{"compound": "Ge3As2Te6", "space_group": "R3m", "method": "r2SCAN + spin-orbit coupling", "remark": "The undoped crystal's own electrons and holes change the coefficient by 10 μV/K or more up to 10²⁰ per cm³ at 300 K, up to 10²⁰ at 600 K and up to 10²⁰ at 900 K, and the second set's often at heavier doping and lower temperature too. Those values hang on the overlap, and on giving electrons and holes the same relaxation time. r2SCAN can close a real gap. HSE06 gives these bands no gap", "intrinsic conductivity normalised by the relaxation time τ at 300 K [×10¹⁸ per Ω m s]": 21, "intrinsic conductivity normalised by the relaxation time τ at 600 K [×10¹⁸ per Ω m s]": 25, "intrinsic conductivity normalised by the relaxation time τ at 900 K [×10¹⁸ per Ω m s]": 29}
{"compound": "BiInSe2", "space_group": "R3m, rhombohedral", "method": "r2SCAN + spin-orbit coupling", "remark": "The undoped crystal's own electrons and holes change the coefficient by 10 μV/K or more up to 10¹⁸ per cm³ at 300 K, up to 10¹⁹ at 600 K and up to 10²⁰ at 900 K, and the second set's often at heavier doping and lower temperature too. Those values hang on the gap, and on giving electrons and holes the same relaxation time. r2SCAN usually makes a gap too narrow. HSE06 gives these bands a gap of 0.20 eV", "intrinsic σ/τ along the a axis at 300 K [×10¹⁸ per Ω m s]": 0.049, "intrinsic σ/τ along the a axis at 600 K [×10¹⁸ per Ω m s]": 0.91, "intrinsic σ/τ along the a axis at 900 K [×10¹⁸ per Ω m s]": 3.5, "intrinsic σ/τ along c at 300 K [×10¹⁸ per Ω m s]": 0.026, "intrinsic σ/τ along c at 600 K [×10¹⁸ per Ω m s]": 0.69, "intrinsic σ/τ along c at 900 K [×10¹⁸ per Ω m s]": 3.3}
{"compound": "Cu2ZrTe3", "space_group": "C2/m, monoclinic", "method": "HSE06 + spin-orbit coupling", "relaxation-time-normalized conductivity at 300 K (undoped, third-highest principal value) [×10¹⁸ per Ω m s]": 0.019, "relaxation-time-normalized conductivity at 600 K (undoped, third-highest principal value) [×10¹⁸ per Ω m s]": 0.30, "relaxation-time-normalized conductivity at 900 K (undoped, third-highest principal value) [×10¹⁸ per Ω m s]": 0.91}
{"compound": "BaSrGaGeN", "space_group": "P2_1/m, monoclinic", "method": "r2SCAN + spin-orbit coupling", "remark": "The undoped crystal's own electrons and holes change the coefficient by 10 μV/K or more up to 10¹⁹ per cm³ at 300 K, up to 10²⁰ at 600 K and up to 10²⁰ at 900 K, and the second set's often at heavier doping and lower temperature too. Those values hang on the gap, and on giving electrons and holes the same relaxation time. r2SCAN usually makes a gap too narrow. HSE06 gives these bands a gap of 0.37 eV", "relaxation-time-normalized conductivity at 300 K (undoped, third-highest principal value) [×10¹⁸ per Ω m s]": 0.10, "relaxation-time-normalized conductivity at 600 K (undoped, third-highest principal value) [×10¹⁸ per Ω m s]": 0.74, "relaxation-time-normalized conductivity at 900 K (undoped, third-highest principal value) [×10¹⁸ per Ω m s]": 1.8}
{"compound": "BiMgTeO6", "space_group": "P-31c, trigonal", "method": "HSE06 + spin-orbit coupling", "intrinsic σ/τ along the a axis at 300 K [×10¹⁸ per Ω m s]": 84, "intrinsic σ/τ along the a axis at 600 K [×10¹⁸ per Ω m s]": 100, "intrinsic σ/τ along the a axis at 900 K [×10¹⁸ per Ω m s]": 110, "intrinsic σ/τ along c at 300 K [×10¹⁸ per Ω m s]": 170, "intrinsic σ/τ along c at 600 K [×10¹⁸ per Ω m s]": 180, "intrinsic σ/τ along c at 900 K [×10¹⁸ per Ω m s]": 190}
{"compound": "SmH3", "space_group": "P-3c1", "method": "r2SCAN + spin-orbit coupling", "remark": "The undoped crystal's own electrons and holes change the coefficient by 10 μV/K or more up to 10¹⁸ per cm³ at 300 K, up to 10¹⁹ at 600 K and up to 10¹⁹ at 900 K, and the second set's often at heavier doping and lower temperature too. Those values hang on the gap, and on giving electrons and holes the same relaxation time. r2SCAN usually makes a gap too narrow. In the DFT code and without spin-orbit coupling, HSE06 gives these bands a gap of 0.43 eV", "intrinsic conductivity normalised by the relaxation time τ at 300 K [×10¹⁸ per Ω m s]": 0.053, "intrinsic conductivity normalised by the relaxation time τ at 600 K [×10¹⁸ per Ω m s]": 0.57, "intrinsic conductivity normalised by the relaxation time τ at 900 K [×10¹⁸ per Ω m s]": 1.6}
{"compound": "D024 ZrPt3", "method": "r2SCAN + spin-orbit coupling", "remark": "The undoped crystal's own electrons and holes change the coefficient by 10 μV/K or more up to 10²⁰ per cm³ at 300 K, up to 10²¹ at 600 K and up to 10²¹ at 900 K, and the second set's often at heavier doping and lower temperature too. Those values, of which some even have their sign reversed, hang on the overlap, and on giving electrons and holes the same relaxation time. HSE06 gives these bands no gap", "intrinsic conductivity normalised by the relaxation time τ at 300 K [×10¹⁸ per Ω m s]": 75, "intrinsic conductivity normalised by the relaxation time τ at 600 K [×10¹⁸ per Ω m s]": 75, "intrinsic conductivity normalised by the relaxation time τ at 900 K [×10¹⁸ per Ω m s]": 76}
{"compound": "half-Heusler zirconium nickel tin", "method": "r2SCAN + spin-orbit coupling", "remark": "The undoped crystal's own electrons and holes change the coefficient by 10 μV/K or more up to 10¹⁸ per cm³ at 600 K and up to 10²⁰ at 900 K, and the second set's often at heavier doping and lower temperature too. Those values, of which some even have their sign reversed, hang on the gap, and on giving electrons and holes the same relaxation time. HSE06 gives these bands a gap of 0.58 eV", "intrinsic conductivity normalised by the relaxation time τ at 300 K [×10¹⁸ per Ω m s]": 4.7e-05, "intrinsic conductivity normalised by the relaxation time τ at 600 K [×10¹⁸ per Ω m s]": 0.047, "intrinsic conductivity normalised by the relaxation time τ at 900 K [×10¹⁸ per Ω m s]": 0.60}
{"compound": "Bi4SiSe7", "space_group": "P-3m1, trigonal", "method": "r2SCAN + spin-orbit coupling", "remark": "The undoped crystal's own electrons and holes change the coefficient by 10 μV/K or more up to 10¹⁹ per cm³ at 300 K, up to 10²⁰ at 600 K and up to 10²¹ at 900 K, and the second set's often at heavier doping and lower temperature too. Those values, of which some even have their sign reversed, hang on the gap, and on giving electrons and holes the same relaxation time. r2SCAN usually makes a gap too narrow. HSE06 gives these bands a gap of 0.22 eV", "intrinsic conductivity normalised by the relaxation time τ at 300 K [×10¹⁸ per Ω m s]": 0.20, "intrinsic conductivity normalised by the relaxation time τ at 600 K [×10¹⁸ per Ω m s]": 1.5, "intrinsic conductivity normalised by the relaxation time τ at 900 K [×10¹⁸ per Ω m s]": 3.4}
{"compound": "Zn(NH3)2Se4", "space_group": "P2_1, monoclinic", "method": "r2SCAN + spin-orbit coupling", "remark": "The undoped crystal's own electrons and holes change the coefficient by 10 μV/K or more up to 10¹⁸ per cm³ at 900 K, and the second set's often at heavier doping and lower temperature too. Those values hang on the gap, and on giving electrons and holes the same relaxation time. r2SCAN usually makes a gap too narrow. HSE06 gives these bands a gap of 1.80 eV", "conductivity-to-relaxation-time ratio (undoped, most conductive direction, 600 K) [×10¹⁸ per Ω m s]": 0.00012, "conductivity-to-relaxation-time ratio (undoped, most conductive direction, 900 K) [×10¹⁸ per Ω m s]": 0.013, "undoped σ/τ along the second-best conducting axis at 600 K [×10¹⁸ per Ω m s]": 5.4e-05, "undoped σ/τ along the second-best conducting axis at 900 K [×10¹⁸ per Ω m s]": 0.0055, "relaxation-time-normalized conductivity at 600 K (undoped, third-highest principal value) [×10¹⁸ per Ω m s]": 2.3e-05, "relaxation-time-normalized conductivity at 900 K (undoped, third-highest principal value) [×10¹⁸ per Ω m s]": 0.0020}
{"compound": "Sr4Sn4O11", "space_group": "P1, triclinic", "method": "HSE06 + spin-orbit coupling", "conductivity-to-relaxation-time ratio (undoped, most conductive direction, 900 K) [×10¹⁸ per Ω m s]": 8.2e-05, "undoped σ/τ along the second-best conducting axis at 900 K [×10¹⁸ per Ω m s]": 6.2e-05, "relaxation-time-normalized conductivity at 900 K (undoped, third-highest principal value) [×10¹⁸ per Ω m s]": 6.2e-06}
{"compound": "silver telluride", "space_group": "P2_12_12_1, orthorhombic", "method": "r2SCAN + spin-orbit coupling", "remark": "The undoped crystal's own electrons and holes change the coefficient by 10 μV/K or more up to 10²⁰ per cm³ at 300 K, up to 10²⁰ at 600 K and up to 10²⁰ at 900 K, and the second set's often at heavier doping and lower temperature too. Those values, of which some even have their sign reversed, hang on the overlap, and on giving electrons and holes the same relaxation time. r2SCAN can close a real gap. HSE06 gives these bands no gap", "intrinsic σ/τ along the a axis at 300 K [×10¹⁸ per Ω m s]": 4.3, "intrinsic σ/τ along the a axis at 600 K [×10¹⁸ per Ω m s]": 5.1, "intrinsic σ/τ along the a axis at 900 K [×10¹⁸ per Ω m s]": 6.3, "ratio of b-axis electrical conductivity to relaxation time at 300 K without doping [×10¹⁸ per Ω m s]": 6.6, "ratio of b-axis electrical conductivity to relaxation time at 600 K without doping [×10¹⁸ per Ω m s]": 7.7, "ratio of b-axis electrical conductivity to relaxation time at 900 K without doping [×10¹⁸ per Ω m s]": 9.6}
{"compound": "BaCaMgSb2", "space_group": "Cmc2_1, orthorhombic", "method": "r2SCAN + spin-orbit coupling", "remark": "The undoped crystal's own electrons and holes change the coefficient by 10 μV/K or more up to 10¹⁸ per cm³ at 600 K and up to 10¹⁹ at 900 K, and the second set's often at heavier doping and lower temperature too. Those values hang on the gap, and on giving electrons and holes the same relaxation time. r2SCAN usually makes a gap too narrow. HSE06 gives these bands a gap of 0.63 eV", "intrinsic σ/τ along the a axis at 300 K [×10¹⁸ per Ω m s]": 9.6e-05, "intrinsic σ/τ along the a axis at 600 K [×10¹⁸ per Ω m s]": 0.034, "intrinsic σ/τ along the a axis at 900 K [×10¹⁸ per Ω m s]": 0.32, "ratio of b-axis electrical conductivity to relaxation time at 300 K without doping [×10¹⁸ per Ω m s]": 3.2e-05, "ratio of b-axis electrical conductivity to relaxation time at 600 K without doping [×10¹⁸ per Ω m s]": 0.011, "ratio of b-axis electrical conductivity to relaxation time at 900 K without doping [×10¹⁸ per Ω m s]": 0.093}
{"compound": "Cu3AuS2", "space_group": "P1, triclinic", "method": "HSE06 + spin-orbit coupling", "conductivity-to-relaxation-time ratio (undoped, most conductive direction, 600 K) [×10¹⁸ per Ω m s]": 0.00013, "conductivity-to-relaxation-time ratio (undoped, most conductive direction, 900 K) [×10¹⁸ per Ω m s]": 0.0087, "undoped σ/τ along the second-best conducting axis at 600 K [×10¹⁸ per Ω m s]": 9.2e-05, "undoped σ/τ along the second-best conducting axis at 900 K [×10¹⁸ per Ω m s]": 0.0063, "relaxation-time-normalized conductivity at 600 K (undoped, third-highest principal value) [×10¹⁸ per Ω m s]": 4e-05, "relaxation-time-normalized conductivity at 900 K (undoped, third-highest principal value) [×10¹⁸ per Ω m s]": 0.0030}
{"compound": "NbIrGe", "space_group": "Pnma, orthorhombic", "method": "r2SCAN + spin-orbit coupling", "remark": "The undoped crystal's own electrons and holes change the coefficient by 10 μV/K or more up to 10²¹ per cm³ at 300 K, up to 10²¹ at 600 K and up to 10²¹ at 900 K, and the second set's often at heavier doping and lower temperature too. Those values, of which some even have their sign reversed, hang on the overlap, and on giving electrons and holes the same relaxation time", "intrinsic σ/τ along c at 300 K [×10¹⁸ per Ω m s]": 35, "intrinsic σ/τ along c at 600 K [×10¹⁸ per Ω m s]": 36, "intrinsic σ/τ along c at 900 K [×10¹⁸ per Ω m s]": 38}
{"compound": "KY2CuS4", "space_group": "Cmcm, orthorhombic", "method": "r2SCAN + spin-orbit coupling", "remark": "The undoped crystal's own electrons and holes change the coefficient by 10 μV/K or more up to 10¹⁸ per cm³ at 900 K, and the second set's often at heavier doping and lower temperature too. Those values hang on the gap, and on giving electrons and holes the same relaxation time. r2SCAN usually makes a gap too narrow", "intrinsic σ/τ along the a axis at 600 K [×10¹⁸ per Ω m s]": 0.00015, "intrinsic σ/τ along the a axis at 900 K [×10¹⁸ per Ω m s]": 0.013, "ratio of b-axis electrical conductivity to relaxation time at 600 K without doping [×10¹⁸ per Ω m s]": 3.5e-05, "ratio of b-axis electrical conductivity to relaxation time at 900 K without doping [×10¹⁸ per Ω m s]": 0.0032, "intrinsic σ/τ along c at 600 K [×10¹⁸ per Ω m s]": 2.3e-05, "intrinsic σ/τ along c at 900 K [×10¹⁸ per Ω m s]": 0.0015}
{"compound": "SrAgP", "space_group": "P6_3/mmc, hexagonal", "method": "r2SCAN + spin-orbit coupling", "remark": "The undoped crystal's own electrons and holes change the coefficient by 10 μV/K or more up to 10¹⁸ per cm³ at 600 K and up to 10¹⁹ at 900 K, and the second set's often at heavier doping and lower temperature too. Those values hang on the gap, and on giving electrons and holes the same relaxation time. r2SCAN usually makes a gap too narrow. HSE06 gives these bands a gap of 0.89 eV", "intrinsic conductivity normalised by the relaxation time τ at 300 K [×10¹⁸ per Ω m s]": 2.5e-05, "intrinsic conductivity normalised by the relaxation time τ at 600 K [×10¹⁸ per Ω m s]": 0.032, "intrinsic conductivity normalised by the relaxation time τ at 900 K [×10¹⁸ per Ω m s]": 0.45}
{"compound": "chalcopyrite cadmium germanium arsenide", "method": "r2SCAN + spin-orbit coupling", "remark": "The undoped crystal's own electrons and holes change the coefficient by 10 μV/K or more up to 10¹⁹ per cm³ at 600 K and up to 10¹⁹ at 900 K, and the second set's often at heavier doping and lower temperature too. Those values, of which some even have their sign reversed, hang on the gap, and on giving electrons and holes the same relaxation time. r2SCAN usually makes a gap too narrow. HSE06 gives these bands a gap of 0.52 eV", "intrinsic σ/τ along the a axis at 300 K [×10¹⁸ per Ω m s]": 0.034, "intrinsic σ/τ along the a axis at 600 K [×10¹⁸ per Ω m s]": 0.34, "intrinsic σ/τ along the a axis at 900 K [×10¹⁸ per Ω m s]": 0.97, "intrinsic σ/τ along c at 300 K [×10¹⁸ per Ω m s]": 0.063, "intrinsic σ/τ along c at 600 K [×10¹⁸ per Ω m s]": 0.54, "intrinsic σ/τ along c at 900 K [×10¹⁸ per Ω m s]": 1.4}
{"compound": "Sn4GeTe5", "space_group": "I4, tetragonal", "method": "HSE06 + spin-orbit coupling", "intrinsic conductivity normalised by the relaxation time τ at 300 K [×10¹⁸ per Ω m s]": 0.0034, "intrinsic conductivity normalised by the relaxation time τ at 600 K [×10¹⁸ per Ω m s]": 0.30, "intrinsic conductivity normalised by the relaxation time τ at 900 K [×10¹⁸ per Ω m s]": 1.9}
{"compound": "CuIn3Sb2Te2", "space_group": "P-4m2", "method": "r2SCAN + spin-orbit coupling", "remark": "The undoped crystal's own electrons and holes change the coefficient by 10 μV/K or more up to 10¹⁹ per cm³ at 300 K, up to 10¹⁹ at 600 K and up to 10²⁰ at 900 K, and the second set's often at heavier doping and lower temperature too. Those values, of which some even have their sign reversed, hang on the gap, and on giving electrons and holes the same relaxation time. r2SCAN usually makes a gap too narrow", "intrinsic σ/τ along the a axis at 300 K [×10¹⁸ per Ω m s]": 0.35, "intrinsic σ/τ along the a axis at 600 K [×10¹⁸ per Ω m s]": 0.99, "intrinsic σ/τ along the a axis at 900 K [×10¹⁸ per Ω m s]": 2.2, "intrinsic σ/τ along c at 600 K [×10¹⁸ per Ω m s]": 0.98, "intrinsic σ/τ along c at 900 K [×10¹⁸ per Ω m s]": 2.1}
{"compound": "Ag2CdSnTe3S", "space_group": "Cm, monoclinic", "method": "r2SCAN + spin-orbit coupling", "remark": "The undoped crystal's own electrons and holes change the coefficient by 10 μV/K or more up to 10¹⁸ per cm³ at 300 K, up to 10¹⁹ at 600 K and up to 10²⁰ at 900 K, and the second set's often at heavier doping and lower temperature too. Those values, of which some even have their sign reversed, hang on the gap, and on giving electrons and holes the same relaxation time. r2SCAN usually makes a gap too narrow. HSE06 gives these bands a gap of 0.57 eV", "conductivity-to-relaxation-time ratio (undoped, most conductive direction, 300 K) [×10¹⁸ per Ω m s]": 0.037, "conductivity-to-relaxation-time ratio (undoped, most conductive direction, 600 K) [×10¹⁸ per Ω m s]": 0.51, "conductivity-to-relaxation-time ratio (undoped, most conductive direction, 900 K) [×10¹⁸ per Ω m s]": 1.7, "undoped σ/τ along the second-best conducting axis at 300 K [×10¹⁸ per Ω m s]": 0.021, "undoped σ/τ along the second-best conducting axis at 600 K [×10¹⁸ per Ω m s]": 0.35, "undoped σ/τ along the second-best conducting axis at 900 K [×10¹⁸ per Ω m s]": 1.2}
{"compound": "Ca2ZnPN", "space_group": "P2_1/m, monoclinic", "method": "HSE06 + spin-orbit coupling", "intrinsic conductivity normalised by the relaxation time τ at 900 K [×10¹⁸ per Ω m s]": 0.00037}
{"compound": "InGa2Sb3", "space_group": "Cc", "method": "HSE06 + spin-orbit coupling", "relaxation-time-normalized conductivity at 300 K (undoped, third-highest principal value) [×10¹⁸ per Ω m s]": 0.00032, "relaxation-time-normalized conductivity at 600 K (undoped, third-highest principal value) [×10¹⁸ per Ω m s]": 0.043, "relaxation-time-normalized conductivity at 900 K (undoped, third-highest principal value) [×10¹⁸ per Ω m s]": 0.27}
{"compound": "BeCdSi2As4", "space_group": "I-4, tetragonal", "method": "r2SCAN + spin-orbit coupling", "intrinsic conductivity normalised by the relaxation time τ at 900 K [×10¹⁸ per Ω m s]": 0.0024}
{"compound": "InAsS", "space_group": "P2_1/m, monoclinic", "method": "r2SCAN + spin-orbit coupling", "remark": "The undoped crystal's own electrons and holes change the coefficient by 10 μV/K or more up to 10²⁰ per cm³ at 300 K, up to 10²⁰ at 600 K and up to 10²⁰ at 900 K, and the second set's often at heavier doping and lower temperature too. Those values, of which some even have their sign reversed, hang on the overlap, and on giving electrons and holes the same relaxation time. r2SCAN can close a real gap. HSE06 gives these bands no gap", "conductivity-to-relaxation-time ratio (undoped, most conductive direction, 600 K) [×10¹⁸ per Ω m s]": 56, "conductivity-to-relaxation-time ratio (undoped, most conductive direction, 900 K) [×10¹⁸ per Ω m s]": 64, "undoped σ/τ along the second-best conducting axis at 300 K [×10¹⁸ per Ω m s]": 17, "undoped σ/τ along the second-best conducting axis at 600 K [×10¹⁸ per Ω m s]": 23, "undoped σ/τ along the second-best conducting axis at 900 K [×10¹⁸ per Ω m s]": 30}
{"compound": "Ge4As2Te7", "space_group": "R-3m", "method": "r2SCAN + spin-orbit coupling", "remark": "The undoped crystal's own electrons and holes change the coefficient by 10 μV/K or more up to 10¹⁸ per cm³ at 300 K, up to 10¹⁹ at 600 K and up to 10²⁰ at 900 K, and the second set's often at heavier doping and lower temperature too. Those values hang on the gap, and on giving electrons and holes the same relaxation time. r2SCAN can close a real gap", "intrinsic conductivity normalised by the relaxation time τ at 300 K [×10¹⁸ per Ω m s]": 0.77}
{"compound": "Ta4Co5As5", "space_group": "I-4", "method": "r2SCAN + spin-orbit coupling", "remark": "The undoped crystal's own electrons and holes change the coefficient by 10 μV/K or more up to 10¹⁹ per cm³ at 900 K, and the second set's often at heavier doping and lower temperature too. Those values, of which some even have their sign reversed, hang on the gap, and on giving electrons and holes the same relaxation time. r2SCAN usually makes a gap too narrow. HSE06 gives these bands a gap of 1.81 eV; The holes are so heavy that they may hop rather than move in bands, which the calculation assumes", "intrinsic σ/τ along the a axis at 900 K [×10¹⁸ per Ω m s]": 0.0072, "intrinsic σ/τ along c at 900 K [×10¹⁸ per Ω m s]": 0.011}
{"compound": "W2NiB2", "space_group": "Immm, orthorhombic", "method": "r2SCAN + spin-orbit coupling", "remark": "The undoped crystal's own electrons and holes change the coefficient by 10 μV/K or more up to 10²¹ per cm³ at 300 K, up to 10²¹ at 600 K and up to 10²¹ at 900 K, and the second set's often at heavier doping and lower temperature too. Those values hang on the overlap, and on giving electrons and holes the same relaxation time. r2SCAN can close a real gap. HSE06 gives these bands no gap", "intrinsic conductivity normalised by the relaxation time τ at 300 K [×10¹⁸ per Ω m s]": 110, "intrinsic conductivity normalised by the relaxation time τ at 600 K [×10¹⁸ per Ω m s]": 120, "intrinsic conductivity normalised by the relaxation time τ at 900 K [×10¹⁸ per Ω m s]": 130}
{"compound": "Ba2BiO4", "space_group": "P1, triclinic", "method": "r2SCAN + spin-orbit coupling", "remark": "The undoped crystal's own electrons and holes change the coefficient by 10 μV/K or more up to 10¹⁹ per cm³ at 300 K, up to 10²⁰ at 600 K and up to 10²⁰ at 900 K, and the second set's often at heavier doping and lower temperature too. Those values, of which some even have their sign reversed, hang on the gap, and on giving electrons and holes the same relaxation time. r2SCAN usually makes a gap too narrow. HSE06 gives these bands a gap of 0.59 eV", "conductivity-to-relaxation-time ratio (undoped, most conductive direction, 300 K) [×10¹⁸ per Ω m s]": 0.11, "conductivity-to-relaxation-time ratio (undoped, most conductive direction, 600 K) [×10¹⁸ per Ω m s]": 2.2, "conductivity-to-relaxation-time ratio (undoped, most conductive direction, 900 K) [×10¹⁸ per Ω m s]": 6.9, "undoped σ/τ along the second-best conducting axis at 300 K [×10¹⁸ per Ω m s]": 0.11, "undoped σ/τ along the second-best conducting axis at 600 K [×10¹⁸ per Ω m s]": 2.1, "undoped σ/τ along the second-best conducting axis at 900 K [×10¹⁸ per Ω m s]": 6.5}
{"compound": "Rb4OBr2", "space_group": "I4/mmm, tetragonal", "method": "HSE06 + spin-orbit coupling", "intrinsic conductivity normalised by the relaxation time τ at 900 K [×10¹⁸ per Ω m s]": 0.00029}
{"compound": "InSbSe2", "space_group": "R-3m, rhombohedral", "method": "r2SCAN + spin-orbit coupling", "remark": "The undoped crystal's own electrons and holes change the coefficient by 10 μV/K or more up to 10²⁰ per cm³ at 300 K, up to 10²⁰ at 600 K and up to 10²⁰ at 900 K, and the second set's often at heavier doping and lower temperature too. Those values hang on the overlap, and on giving electrons and holes the same relaxation time. r2SCAN can close a real gap. HSE06 gives these bands no gap", "intrinsic conductivity normalised by the relaxation time τ at 300 K [×10¹⁸ per Ω m s]": 19, "intrinsic conductivity normalised by the relaxation time τ at 600 K [×10¹⁸ per Ω m s]": 29, "intrinsic conductivity normalised by the relaxation time τ at 900 K [×10¹⁸ per Ω m s]": 45}
{"compound": "AgSnSbS4", "space_group": "Imma, orthorhombic", "method": "r2SCAN + spin-orbit coupling", "remark": "The undoped crystal's own electrons and holes change the coefficient by 10 μV/K or more up to 10²⁰ per cm³ at 300 K, up to 10²⁰ at 600 K and up to 10²¹ at 900 K, and the second set's often at heavier doping and lower temperature too. Those values, of which some even have their sign reversed, hang on the gap, and on giving electrons and holes the same relaxation time. r2SCAN usually makes a gap too narrow. HSE06 gives these bands a gap of 0.43 eV", "intrinsic σ/τ along c at 300 K [×10¹⁸ per Ω m s]": 0.83, "intrinsic σ/τ along c at 600 K [×10¹⁸ per Ω m s]": 3.7, "intrinsic σ/τ along c at 900 K [×10¹⁸ per Ω m s]": 8.2}